compound  symmetry  system  theory  DMFT spectral gap in the paramagnetic state [eV]  maximum persistent local moment μ$_{loc}$ (one Cartesian component, paramagnetic DMFT) [Bohr magnetons]  largest DMFT instantaneous on-site magnetic moment (z component) [Bohr magnetons]
Al$_{3}$Co$_{8}$Fe$_{4}$P  Pm-3m  double counting: fixed, kelvin: 600  r2SCAN+DMFT at 600 K with a fixed double counting, paramagnetic  0.0  2.50  2.74